Simulation summary

Q: What does r2SCAN+U give for Cr2Ba2KF11 (space group I4/mmm, no. 139)?
A: The electron mass m* in the basal (ab) plane is 7.3 m_e and the m_e* along c is 3.2 m_e.

Task: estimate the DFT-r2SCAN result for palladium(II) metaarsenate (space group Pmna, no. 53).
Answer: effective electron mass in the a direction 1.2 m_e, m_e* along c 2.5 m_e and b-axis electron effective mass 8.1 m_e

Task: estimate the r2SCAN+rVV10 result for NbBr3 (space group P-1).
Answer: electron effective mass along an axis tilted 13 degrees from [110] 2.5 m_e, electron effective mass along an axis tilted 19 degrees from [1−10] 7.7 m_e and electron effective mass in a direction tilted 15 degrees from the perpendicular to the ab plane 17 m_e

Task: estimate the r2SCAN+rVV10 result for SnBa2S4 (space group Ama2, no. 40).
Answer: m_e* along c 0.57 m_e, b-axis electron effective mass 0.89 m_e and effective electron mass in the a direction 1.0 m_e

Q: What does DFT-r2SCAN give for LiBiMo2O8 (space group I-4)?
A: The electron mass m* in the basal (ab) plane is 1.1 m_e.

Q: What does r2SCAN+rVV10 give for (C2H5N4)(NO3) (space group Cc, no. 9)?
A: The effective electron mass in the a direction is 4.7 m_e and the b-axis electron effective mass is 5.4 m_e.

Task: estimate the DFT-r2SCAN result for Tm2NdLi3Se6 (space group C2/m, no. 12).
Answer: effective electron mass in the a direction 0.42 m_e, b-axis electron effective mass 0.42 m_e and effective electron mass along c* 0.55 m_e

Task: estimate the DFT-r2SCAN result for Y4Zr3O12 (space group P1).
Answer: electron m* at 21° relative to the a axis 1.7 m_e, electron effective mass at 42° from the b axis 2.6 m_e and electron effective mass m* along a direction tilted 35° from the reciprocal axis b* 5.3 m_e